First-principles data

MgAl2S4 (Fd-3m, #227) by r2SCAN → magnetic moment 0.00 μB per formula unit